Computed values

We ran derived from HSE06, and from the study of self-trapping (r²SCAN, with the carrier's self-interaction removed), with any spin-orbit correction on CsBiMo2O8 (space group No. 49) and found that its calculated band gap, with any spin-orbit shift, less the depth of the self-trapped electron's level is 1.65 eV.
We ran derived from HSE06, and from the study of self-trapping (r²SCAN, with the carrier's self-interaction removed), with any spin-orbit correction on Sn2Nb2O7 (space group C2/m) and found that its calculated band gap, with any spin-orbit shift, less the depth of the self-trapped electron's level is 1.55 eV.